DFT results

Formula	Space group	Theory	Result
Mn$_{5}$Ir	Cmmm, orthorhombic	r²SCAN	mean Bader charge (Mn) 0.32 e; mean Bader charge (Ir) -1.59 e
Sr6Cu2N	P21/c	r²SCAN	mean Bader charge (Sr) 1.11 e; mean Bader charge (Cu) -2.29 e; mean Bader charge (N) -2.07 e
NaTaSiO5	C2/c	r²SCAN	mean Bader charge (Na) 0.90 e; mean Bader charge (Ta) 3.12 e; mean Bader charge (Si) 3.32 e; mean Bader charge (O) -1.47 e
K2LiRuF6	I4/mmm	r²SCAN	mean Bader charge (K) 0.90 e; mean Bader charge (Li) 0.93 e; mean Bader charge (Ru) 1.77 e; mean Bader charge (F) -0.75 e